First-principles data

| crystal | system | functional | MFA antiferromagnetic ordering temperature T_N by total-energy mapping with the HSE06 hybrid functional [K] | HSE06 Weiss constant from a fit to ordered spin states [K] | magnon band width W_mag (HSE06 fit to spin configurations) [meV] | magnon velocity from HSE06 energy mapping [km/s] |
|---|---|---|---|---|---|---|
| laihunite (Fe3Si2O8) | transition: Néel | HSE06 fit to orders | 258 | -314 | 31 | 8.2 |